H2ILa (R-3m), +4.5% shear strain between [11-20] and [1-100]
functional: HSE06+D3(BJ)
theoretical lowest direct band-gap energy E_dir: 3.264 eV
ΔE vs. the undeformed cell: 5.085 meV atom⁻¹
shearing stress (τ): 1.852 GPa